Simulation summary

When AgGa₃SiSe₂ [R3m] is calculated with GGA-PBE, the unit-cell volume (hexagonal axes) is 488.9 Å³, the number of atoms in the cell is 21 and the volume per atom is 23.28 Å³.
We ran r²SCAN on ordered CSi₀.₂₅Ge₀.₇₅ [R3m] and found that its unit-cell volume (hexagonal axes) is 312.1 Å³, its number of atoms in the cell is 24 and its volume per atom is 13.00 Å³.
When AgGe(NH₃)I₃ [Cc] is calculated with HSE, the unit-cell volume (36 atoms) is 999.0 Å³.
When TlBi2O6 [P-31m] is calculated with r²SCAN, the unit-cell volume is 131.4 Å³, the number of formula units Z is 1 and the volume per atom is 14.60 Å³.
We ran r²SCAN on ScZnAu₄ [Cmmm] and found that its unit-cell volume is 209.5 Å³ and its number of atoms in the cell is 12.
When Sn₆S₅Se [C2/m] is calculated with GGA-PBE, the unit-cell volume is 608.3 Å³ and the number of atoms in the cell is 24.
When Sc₂HfCu₂ [P3̄m1] is calculated with SCAN, the unit-cell volume (5 atoms) is 94.40 Å³ and the volume per atom is 18.88 Å³.
We ran GGA-PBEsol on KBiO₂ [C2/c] and found that its unit-cell volume is 300.2 Å³ and its number of formula units Z is 4.
We ran PET-OMat-S (machine-learned potential) on AuSnBi [F4̄3m] and found that its unit-cell volume (Z = 4) is 334.5 Å³.
We ran GGA-PBEsol on Y₂FeCoGe₄ [P1] and found that its unit-cell volume (Z = 3) is 414.8 Å³.
When Sr₆Mg₂(CO₄)(BO₃)₄ [Fd3̄] is calculated with r²SCAN, the unit-cell volume (232 atoms) is 3000 Å³ and the volume per atom is 12.93 Å³.
We ran r²SCAN on MgMnGe [P4/nmm] and found that its unit-cell volume (Z = 2) is 105.2 Å³.
We ran r2SCAN+D3(BJ) on ScNb₂B₆ [P6/mmm] and found that its unit-cell volume is 83.11 Å³ and its number of formula units Z is 1.
We ran r²SCAN on Ba2TbNbO6 [I4/m] and found that its unit-cell volume (20 atoms) is 304.2 Å³ and its volume per atom is 15.21 Å³.
When Mg3HgO4 [Pmn21] is calculated with r²SCAN, the unit-cell volume (16 atoms) is 209.1 Å³.
We ran GGA-PBEsol on GeSc₂S₂Te₂ [Imm2] and found that its unit-cell volume (14 atoms) is 336.0 Å³ and its volume per atom is 24.00 Å³.
We ran r²SCAN on InTa2N2 [I4/mmm] and found that its unit-cell volume (10 atoms) is 136.4 Å³.
When SrGaAsO [P6₃mc] is calculated with r²SCAN, the unit-cell volume (8 atoms) is 165.9 Å³ and the volume per atom is 20.74 Å³.
When VNbCN [P3m1] is calculated with PET-OMat-S (machine-learned potential), the unit-cell volume (4 atoms) is 40.04 Å³.
We ran SevenNet-l3i5+D3(BJ) (machine-learned potential) on ordered ScGa₀.₅Al₀.₅S₃ [Cm] and found that its unit-cell volume (20 atoms) is 395.1 Å³.
We ran vdW-DF2 on antifluorite Li₂S and found that its unit-cell volume is 196.4 Å³ and its number of formula units Z is 4.
When GePO₂F₅ [I2₁2₁2₁] is calculated with r²SCAN, the unit-cell volume is 479.2 Å³ and the number of atoms in the cell is 36.
When NbCdI4 [C2/m] is calculated with rev-vdW-DF2 (remark: doubtful: the cells may be in different spin or electronic states, so their differences needn't come from the stated change), the unit-cell volume is 404.6 Å³ and the number of atoms in the cell is 12.
When BaAs2 [P6/mmm] is calculated with LDA, the unit-cell volume is 81.09 Å³ and the number of atoms in the cell is 3.